Calculated properties

According to r²SCAN, rhombohedral RbSc(SeO₃)(SeO₄) (space group No. 166) has a unit cell volume (hexagonal axes) of 1102 Å³ and a number of atoms in the cell of 66. According to r²SCAN, tetragonal VMo₅Ge₂ (space group No. 115) has a unit cell volume of 118.0 Å³ and a number of formula units Z of 1. At the r2SCAN+rVV10 level, monoclinic SiTe₂ (silicon ditelluride) (space group No. 14) shows a unit cell volume of 404.2 Å³, a number of atoms in the cell of 12 and a volume per atom of 33.68 Å³. At the PET-OMAD-S (machine-learned potential) level, orthorhombic Zr₂TaRu₆Zn₃ (space group No. 65) shows a unit cell volume (Z = 2) of 353.3 Å³. At the r²SCAN level, tetragonal CuZn₂GaSe₄ (space group No. 82) shows a unit cell volume (Z = 2) of 356.2 Å³ and a volume per atom of 22.26 Å³. At the HISS level, tetragonal NbMo₄Pt₂Al (space group No. 115) shows a unit cell volume of 122.6 Å³ and a number of atoms in the cell of 8. According to vdW-DF-cx, WMoTe4 (space group Pmmn) has a unit cell volume of 306.6 Å³ and a number of formula units Z of 2. At the r2SCAN+D3(BJ) level, CdI2-type hafnium diselenide shows a unit cell volume of 75.66 Å³ and a number of atoms in the cell of 3. According to r2SCAN+U, monoclinic Ca₂CoZrO₆ (space group No. 14) has a unit cell volume of 228.2 Å³ and a number of formula units Z of 2. At the GGA-PBE level, HfZrSi2O8 (space group P2) shows a unit cell volume of 137.1 Å³, a number of atoms in the cell of 12 and a volume per atom of 11.42 Å³. According to WC, rock-salt vanadium carbide has a unit cell volume (Z = 4) of 70.20 Å³. According to HSE12s, tetragonal YAgS₂ (space group No. 113) has a unit cell volume of 175.6 Å³, a number of formula units Z of 2 and a volume per atom of 21.95 Å³.